Within r2SCAN+U, BiCrTeO6 [P-31c, #163] is found to have a Pugh ratio (K/G) of 2.12, a longitudinal speed of sound of 5.96 km/s, a shear wave velocity of 3.21 km/s, an average sound velocity of 3.58 km/s, a Debye temperature of 455 K and a theoretical minimum κ_L of 1.3 W/m-K. Ca2Zn15In2 [R-3m, #166] was studied in r²SCAN (remark: metallic, and in good metals electrons carry most of the heat), where its Pugh ratio (K/G) equals 1.60, its longitudinal speed of sound equals 4.53 km/s, its shear wave velocity equals 2.65 km/s, its average sound velocity equals 2.93 km/s, its Debye temperature equals 341 K and its theoretical minimum κ_L equals 0.83 W/m-K. Within r²SCAN, CaRh2PdB [P4/mmm] (remark: metallic, and in good metals electrons carry most of the heat) is found to have a Pugh ratio (K/G) of 2.30, a longitudinal speed of sound of 5.52 km/s, a shear wave velocity of 2.90 km/s, an average sound velocity of 3.24 km/s, a Debye temperature of 393 K and a theoretical minimum κ_L of 1.0 W/m-K. AlTaS4 [P2/m, #10] was studied in r2SCAN+rVV10, where its Pugh ratio (K/G) equals 1.87, its longitudinal speed of sound equals 3.87 km/s, its shear wave velocity equals 2.16 km/s, its average sound velocity equals 2.41 km/s, its Debye temperature equals 262 K and its theoretical minimum κ_L equals 0.61 W/m-K. Within r2SCAN+U, CH3CeO7S [P43] is found to have a Pugh ratio (K/G) of 1.54, a longitudinal speed of sound of 4.36 km/s, a shear wave velocity of 2.57 km/s, an average sound velocity of 2.85 km/s, a Debye temperature of 381 K and a theoretical minimum κ_L of 1.1 W/m-K. HfPt5P [P4/mmm, #123] was studied in r²SCAN (remark: metallic, and in good metals electrons carry most of the heat), where its Pugh ratio (K/G) equals 3.64, its longitudinal speed of sound equals 4.24 km/s, its shear wave velocity equals 1.90 km/s, its average sound velocity equals 2.15 km/s, its Debye temperature equals 255 K and its theoretical minimum κ_L equals 0.71 W/m-K. Within r²SCAN, ZrPtIn [P-62c, #190] (remark: metallic, and in good metals electrons carry most of the heat) is found to have a Pugh ratio (K/G) of 2.13, a longitudinal speed of sound of 4.66 km/s, a shear wave velocity of 2.51 km/s, an average sound velocity of 2.80 km/s, a Debye temperature of 310 K and a theoretical minimum κ_L of 0.74 W/m-K. GaTeF [Pm, #6] was studied in r2SCAN+rVV10, where its Pugh ratio (K/G) equals 1.61, its longitudinal speed of sound equals 3.05 km/s, its shear wave velocity equals 1.78 km/s, its average sound velocity equals 1.97 km/s, its Debye temperature equals 207 K and its theoretical minimum κ_L equals 0.46 W/m-K. Al2VF9 [P-3m1, #164] was studied in r2SCAN+U, where its Pugh ratio (K/G) equals 1.89, its longitudinal speed of sound equals 8.48 km/s, its shear wave velocity equals 4.72 km/s, its average sound velocity equals 5.26 km/s, its Debye temperature equals 674 K and its theoretical minimum κ_L equals 1.8 W/m-K. Within r²SCAN, Ba3YIr2O9 [P-3m1, #164] is found to have a Pugh ratio (K/G) of 2.06, a longitudinal speed of sound of 5.74 km/s, a shear wave velocity of 3.12 km/s, an average sound velocity of 3.48 km/s, a Debye temperature of 429 K and a theoretical minimum κ_L of 1.1 W/m-K. Within r2SCAN+rVV10, half-Heusler CePdBi is found to have a Pugh ratio (K/G) of 2.20, a longitudinal speed of sound of 3.69 km/s, a shear wave velocity of 1.97 km/s, an average sound velocity of 2.20 km/s, a Debye temperature of 219 K and a theoretical minimum κ_L of 0.48 W/m-K. Y2OSe2 [Pnma] was studied in r²SCAN, where its Pugh ratio (K/G) equals 2.18, its longitudinal speed of sound equals 4.73 km/s, its shear wave velocity equals 2.52 km/s, its average sound velocity equals 2.82 km/s, its Debye temperature equals 299 K and its theoretical minimum κ_L equals 0.69 W/m-K. ZrV2O6 [Cm, #8] was studied in r2SCAN+U, where its Pugh ratio (K/G) equals 2.19, its longitudinal speed of sound equals 7.50 km/s, its shear wave velocity equals 4.00 km/s, its average sound velocity equals 4.46 km/s, its Debye temperature equals 592 K and its theoretical minimum κ_L equals 1.7 W/m-K. Mg2MnSc2S6 [C2/m, #12] was studied in r²SCAN, where its Pugh ratio (K/G) equals 1.53, its longitudinal speed of sound equals 6.46 km/s, its shear wave velocity equals 3.82 km/s, its average sound velocity equals 4.23 km/s, its Debye temperature equals 469 K and its theoretical minimum κ_L equals 1.1 W/m-K. Within r²SCAN, eta-carbide Mo3Co3C (remark: metallic, and in good metals electrons carry most of the heat) is found to have a Pugh ratio (K/G) of 2.41, a longitudinal speed of sound of 6.38 km/s, a shear wave velocity of 3.30 km/s, an average sound velocity of 3.70 km/s, a Debye temperature of 480 K and a theoretical minimum κ_L of 1.4 W/m-K. Co5Al [P-62m, #189] was studied in r²SCAN (remark: metallic, and in good metals electrons carry most of the heat), where its Pugh ratio (K/G) equals 2.56, its longitudinal speed of sound equals 6.19 km/s, its shear wave velocity equals 3.14 km/s, its average sound velocity equals 3.52 km/s, its Debye temperature equals 470 K and its theoretical minimum κ_L equals 1.4 W/m-K. Within r2SCAN+rVV10, HfSnSe3 [P2_1/m, #11] is found to have a Pugh ratio (K/G) of 1.91, a longitudinal speed of sound of 2.83 km/s, a shear wave velocity of 1.57 km/s, an average sound velocity of 1.75 km/s, a Debye temperature of 174 K and a theoretical minimum κ_L of 0.37 W/m-K. FeRh5Zn4 [P4/mmm, #123] was studied in r²SCAN (remark: metallic, and in good metals electrons carry most of the heat), where its Pugh ratio (K/G) equals 2.28, its longitudinal speed of sound equals 5.53 km/s, its shear wave velocity equals 2.91 km/s, its average sound velocity equals 3.26 km/s, its Debye temperature equals 409 K and its theoretical minimum κ_L equals 1.1 W/m-K. Within r²SCAN, barium metagermanate [C2/c, #15] is found to have a Pugh ratio (K/G) of 3.17, a longitudinal speed of sound of 4.46 km/s, a shear wave velocity of 2.10 km/s, an average sound velocity of 2.37 km/s, a Debye temperature of 277 K and a theoretical minimum κ_L of 0.74 W/m-K. Within r2SCAN+rVV10, C9H9Br3N2O3 [P-1, #2] is found to have a Pugh ratio (K/G) of 2.19, a longitudinal speed of sound of 3.06 km/s, a shear wave velocity of 1.63 km/s, an average sound velocity of 1.82 km/s, a Debye temperature of 238 K and a theoretical minimum κ_L of 0.68 W/m-K. caesium hexafluoroplatinate(IV) [Fm-3m, #225] was studied in r²SCAN, where its Pugh ratio (K/G) equals 2.36, its longitudinal speed of sound equals 2.28 km/s, its shear wave velocity equals 1.19 km/s, its average sound velocity equals 1.33 km/s, its Debye temperature equals 145 K and its theoretical minimum κ_L equals 0.35 W/m-K. Within r²SCAN, ZrPt [Pm-3m] (remark: metallic, and in good metals electrons carry most of the heat) is found to have a Pugh ratio (K/G) of 10.1, a longitudinal speed of sound of 3.98 km/s, a shear wave velocity of 1.18 km/s, an average sound velocity of 1.34 km/s, a Debye temperature of 151 K and a theoretical minimum κ_L of 0.50 W/m-K. MgAu5 [C2/m] was studied in r²SCAN (remark: metallic, and in good metals electrons carry most of the heat), where its Pugh ratio (K/G) equals 5.69, its longitudinal speed of sound equals 3.22 km/s, its shear wave velocity equals 1.22 km/s, its average sound velocity equals 1.38 km/s, its Debye temperature equals 159 K and its theoretical minimum κ_L equals 0.47 W/m-K. cubic dicalcium stannide [Fm-3m, #225] was studied in r²SCAN, where its Pugh ratio (K/G) equals 1.43, its longitudinal speed of sound equals 4.57 km/s, its shear wave velocity equals 2.75 km/s, its average sound velocity equals 3.04 km/s, its Debye temperature equals 275 K and its theoretical minimum κ_L equals 0.52 W/m-K. Within r²SCAN, La4Sc [I4/mmm, #139] (remark: metallic, and in good metals electrons carry most of the heat) is found to have a Pugh ratio (K/G) of 1.39, a longitudinal speed of sound of 3.02 km/s, a shear wave velocity of 1.83 km/s, an average sound velocity of 2.02 km/s, a Debye temperature of 183 K and a theoretical minimum κ_L of 0.34 W/m-K. Within r2SCAN+rVV10, Sn2SeS3 [Pm] is found to have a Pugh ratio (K/G) of 1.58, a longitudinal speed of sound of 3.64 km/s, a shear wave velocity of 2.13 km/s, an average sound velocity of 2.37 km/s, a Debye temperature of 244 K and a theoretical minimum κ_L of 0.53 W/m-K. Within r²SCAN, TlV3O6(SeO3)2 [P6_3, #173] is found to have a Pugh ratio (K/G) of 1.63, a longitudinal speed of sound of 3.67 km/s, a shear wave velocity of 2.13 km/s, an average sound velocity of 2.37 km/s, a Debye temperature of 292 K and a theoretical minimum κ_L of 0.76 W/m-K. Within r²SCAN, MgMnRh2 [P4/mmm, #123] (remark: metallic, and in good metals electrons carry most of the heat) is found to have a Pugh ratio (K/G) of 1.97, a longitudinal speed of sound of 5.47 km/s, a shear wave velocity of 3.01 km/s, an average sound velocity of 3.36 km/s, a Debye temperature of 412 K and a theoretical minimum κ_L of 1.1 W/m-K. C12H10Cl2HgN2O4 [P-1, #2] was studied in r2SCAN+rVV10, where its Pugh ratio (K/G) equals 2.72, its longitudinal speed of sound equals 3.23 km/s, its shear wave velocity equals 1.60 km/s, its average sound velocity equals 1.80 km/s, its Debye temperature equals 242 K and its theoretical minimum κ_L equals 0.73 W/m-K. Y6Bi2AsTe3 [C2/m, #12] was studied in r2SCAN+rVV10 (remark: metallic, and in good metals electrons carry most of the heat), where its Pugh ratio (K/G) equals 1.67, its longitudinal speed of sound equals 4.16 km/s, its shear wave velocity equals 2.40 km/s, its average sound velocity equals 2.66 km/s, its Debye temperature equals 258 K and its theoretical minimum κ_L equals 0.53 W/m-K. Sc2Zr2Rh3 [R-3m, #166] was studied in r²SCAN (remark: metallic, and in good metals electrons carry most of the heat), where its Pugh ratio (K/G) equals 2.51, its longitudinal speed of sound equals 5.22 km/s, its shear wave velocity equals 2.66 km/s, its average sound velocity equals 2.98 km/s, its Debye temperature equals 332 K and its theoretical minimum κ_L equals 0.82 W/m-K. Within r2SCAN+rVV10, IrSF [R3m, #160] is found to have a Pugh ratio (K/G) of 1.93, a longitudinal speed of sound of 3.46 km/s, a shear wave velocity of 1.92 km/s, an average sound velocity of 2.14 km/s, a Debye temperature of 254 K and a theoretical minimum κ_L of 0.65 W/m-K.